Calculated properties

BaCaCuO3 in C2/m, (100) surface, 6.2 Å film by r2SCAN+D3(BJ)-ATM -> DOS within ~0.2 eV of EF 0.110 states/eV per atom
Pt2Cu7 in P-31m by HSE -> volume per atom 12.9 Å^3/atom